According to r²SCAN, orthorhombic V11Al (space group Immm, no. 71) has a volume of 13.7 Å³ per atom.
According to r²SCAN, orthorhombic ZrPd2Si2 (space group Cmc21, no. 36) has a plasma frequency of 3.13 eV, a rms Fermi velocity of 4.06 ×10⁵ m/s, a resistivity times mean free path of 21.3 ×10⁻¹⁶ Ω m², a lowest plasma frequency of 2.80 eV, a highest plasma frequency of 3.41 eV and a resistivity times mean free path along best axis of 17.2 ×10⁻¹⁶ Ω m².
According to r2SCAN+rVV10, the (10-11) surface of K3P (space group P63/mmc) (ending in K over 2 K, from the bulk band edges) has a surface electron affinity of 1.40 eV.
At the r2SCAN shifted to the HSE06 gap level, cubic Lu2Ru2O7 (space group Fd-3m, no. 227) shows a refractive index at long wavelengths of 2.58, an electronic permittivity of 6.67, a refractive index at 589 nm of 2.89, an onset of direct absorption at 1 per μm of 1.86 eV, a calculated onset above band gap of 0.30 eV and an onset of direct absorption at 10 per μm of 2.06 eV.
At the r2SCAN+rVV10 level, trigonal TlErMgBr6 (space group P-31c, no. 163) (remark: 4f levels left out) shows an energy above hull of 25 meV/atom, a density of 4.84 g/cm³ and a formation energy with spin-orbit coupling of -1.690 eV/atom.
At the r²SCAN level, tetragonal Sc4TiRh5 (space group P4/mmm, no. 123) shows a field gradient Vzz (Ti) of 0.73 ×10²¹ V/m², a field gradient's asymmetry (Ti) of 0.00, a quadrupole coupling size (Ti) of 4.37 MHz and a highest NQR line (Ti) of 0.937 MHz.
According to r2SCAN+D3(BJ), orthorhombic Br4I3Cl (space group Imm2, no. 44) (remark: doubtful: it relaxed to a cell whose proportions differ from the given one's by over 8%) has an energy of formation of -0.33 eV per atom.
At the HSE06 level, interstitial Zr in wurtsalt ZnZrN2 (space group P3m1) shows a transition level above valence band (+1/0) of 2.40 eV, a transition level below conduction band (+1/0) of 0.81 eV, a transition level above valence band (0/-1) of 2.56 eV, a transition level below conduction band (0/-1) of 0.65 eV, a transition level above valence band (-1/-2) of 2.71 eV and a transition level below conduction band (-1/-2) of 0.50 eV.
At the Eliashberg theory (on r2SCAN's linear response, with PBEsol's spin-orbit correction) level, trigonal Sc2HfN3 (space group P-3m1, no. 164) shows a Sommerfeld coefficient γ in r2SCAN, with any correction for spin-orbit coupling of 3.32 mJ/(mol K²), a superconducting temperature by anisotropic Eliashberg theory in r2SCAN, with any correction for spin-orbit coupling of 0.3 K, an electron-phonon coupling λ of 0.35, a superconducting temperature by isotropic Eliashberg theory in r2SCAN, with any correction for spin-orbit coupling of 0.3 K, a London penetration depth without defects in r2SCAN, with any correction for spin-orbit coupling of 43 nm and a coherence length without defects in r2SCAN, with any correction for spin-orbit coupling of 3440 nm.
According to HISS+SOC, a (100)-oriented surface of tetragonal LaIr2GeP (space group P4/nmm, no. 129) (8.3 Å thin film) (remark: doubtful: it includes the strain energy of another functional's geometry) has a surface energy of 1.26 J/m².
According to r2SCAN+U+rVV10, trigonal Co2ReO4(OH)3 (space group P-3, no. 147) has a density of 4.41 g/cm³ and an energy above competing phases of 14 meV/atom.
According to PET-OMat-S+D3(BJ) (machine-learned potential), triclinic ZnIn2S2Se2 (space group P1, no. 1) has a lowest optical phonon at the zone centre (negative if imaginary) of 70.74 cm⁻¹.
According to HSE06, triclinic CaNiP2O7 (space group P-1, no. 2) has an electronic permittivity of 2.86, a refractive index of 1.69, a birefringence of 0.025, a reflectance below the gap of 0.066 and an electronic polarisability of 11.4 Å³ per formula unit.
At the r2SCAN+U level, monoclinic AgCuF4 (space group C2/c, no. 15) shows a mean Bader basin volume (Ag) of 14.4 Å³, a mean Bader basin volume (Cu) of 9.4 Å³ and a mean Bader basin volume (F) of 12.3 Å³.
According to r²SCAN, La3Zn2Ga (space group P4/mmm) has a density of states within about 0.2 eV of the Fermi level of 1.030 states/eV per atom.
According to r²SCAN, tetragonal Tb5Ga3 (space group I4/mcm, no. 140) (remark: metallic, and in good metals electrons carry most of the heat) has a bulk over shear modulus of 1.77, a longitudinal sound speed of 3.60 km/s, a transverse sound speed of 2.04 km/s, a mean sound speed of 2.27 km/s, a Debye temperature of 228 K and a minimum lattice thermal conductivity of 0.49 W/(m K).